First-principles data

Formula; Space group; Case; Theory; Theoretical band gap [eV]
CaCdCu₄O₆; Pmm2; biaxially strained by +3% in the (100) plane, cell otherwise fixed; HSE06; 0.00
Be2TeS; I-42d; -; HSE06; 2.99